[DFT-r2SCAN] Y3Sc2InN6 [Cmmm]: lowest optical-branch frequency at the BZ center (negative for an imaginary mode) = -49.29 cm^-1
[r2SCAN+rVV10] Cmcm Nb2B3(010) on Pmn21 Cu3PSe4(110) (remark: this method failed a lab check: work of separation): interface separation energy = 2.63 J m-2
[DFT-r2SCAN] tetragonal La₂PdCu₃Sn₄ [#115]: real part of the dielectric constant at a wavelength of 633 nm = -2.9, ε_2 at 633 nm = 18
[DFT-r2SCAN] orthorhombic Cu₂SiSeS₂ [#44]: rms vibrational amplitude of copper along a single axis at T = 0 K = 0.053 Å, rms vibrational amplitude of silicon along a single axis at T = 0 K = 0.049 Å, rms vibrational amplitude of selenium along a single axis at T = 0 K = 0.041 Å, rms vibrational amplitude of sulfur along a single axis at T = 0 K = 0.049 Å
[the Boltzmann equation for a metal (on r2SCAN's electron-phonon coupling, with PBEsol's spin-orbit correction)] NiAs-type ScTe [#194]: electronic mean free path ℓ at room temperature from r²SCAN, with any spin–orbit coupling correction included = 4.8 nm, ρ_ph(300 K) = 43.62 μΩ·cm, r2SCAN resistivity of a square wire of width 8 nm at room temperature, including any spin-orbit correction = 38.3 μΩ·cm, τ_Drude (300 K, r2SCAN, SOC-corrected where applicable) = 11.5 fs, resistivity anisotropy ρ_max/ρ_min (r2SCAN, with any spin-orbit correction) = 2.16, minimum over directions of the phonon-limited resistivity ρ at room temperature (r2SCAN, with SOC correction if any) = 28.00 μΩ·cm
[r2SCAN+D3(BJ)] trigonal Hf₂PtS₄Se₂ [#156]: volume = 22.1 Å3/atom
[DFT-r2SCAN] B20 CoSi [#198]: Im ε_inter at ħω = 3 eV = 11, Im ε_inter at ħω = 5 eV = 12
[r2SCAN+rVV10] cubic Ge (100)/orthorhombic MgB₇ (010) junction: interface separation energy = 2.15 J m-2, shortest distance across the interface = 2.09 Å, interface dipole Δ = 0.95 eV
[r2SCAN+U] monoclinic NiSe₃O₉ [#9]: upper-bound estimate of the polarization reversal barrier E_b = 125 meV atom⁻¹, upper bound on the polar well depth = 125 meV atom⁻¹, intrinsic coercive field E_c (upper bound) = 361 MV/cm, energy of the nonpolar reference structure relative to the polar phase = 125 meV atom⁻¹
[DFT-r2SCAN] tetragonal LaPtAs [#109]: plasma frequency = 2.39 eV, rms electron group velocity at E_F = 3.47 ×10⁵ m/s, ρλ = 32.4 ×10⁻¹⁶ Ω m², minimum plasma energy ħω_p = 1.63 eV, maximum Drude plasma frequency = 2.69 eV, ρ_0λ along the best axis = 24.9 ×10⁻¹⁶ Ω m²
[DFT-r2SCAN] cubic Pt₇Ga [#225]: plasma frequency = 5.28 eV, rms electron group velocity at E_F = 3.66 ×10⁵ m/s, ρλ = 6.88 ×10⁻¹⁶ Ω m²
[r2SCAN shifted to the HSE06 gap] orthorhombic K₂Zn₂Be₂Si₃O₁₁ [#74]: photon energy at which the direct absorption coefficient reaches 1 μm⁻¹ = 6.13 eV, theoretical onset energy in excess of the band gap E_g = 0.59 eV, photon energy at which the direct absorption coefficient reaches 10 μm⁻¹ = 6.93 eV, direct-transition absorption coefficient α(589 nm) = 0.00 per μm, ideal PCE at 0.5 μm absorber thickness (direct transitions only) = 0.0 %
[r2SCAN and r2SCAN+rVV10] 4H-PbI₂ (remark: signs depend on the cell's orientation): ionic Pockels tensor component r51^ion = 0.45 pm/V, ionic Pockels tensor component r33^ion = 0.10 pm/V, ionic Pockels tensor component r13^ion = 0.06 pm/V
[r2SCAN + spin-orbit coupling] BaZnSn2F8 [P-1], holes: thermopower at 600 K for a doping level of 1e+18 cm⁻³ = 724 uV/K, thermopower at 600 K for a doping level of 1e+19 cm⁻³ = 526 uV/K, thermopower at 600 K for a doping level of 1e+20 cm⁻³ = 328 uV/K, thermopower at 600 K for a doping level of 1e+21 cm⁻³ = 134 uV/K
[CHGNet 0.3.0 (machine-learned potential)] stannite Cu2ZnGeS4 [I-42m], -1% biaxial strain in the (001) plane: lowest optical-branch frequency at the BZ center (negative for an imaginary mode) = 55.57 cm^-1
[DFT-r2SCAN] alumotantite (AlTaO₄): C11 = 412 GPa, C12 = 183 GPa, C13 = 193 GPa, C22 = 441 GPa, C23 = 164 GPa, C33 = 427 GPa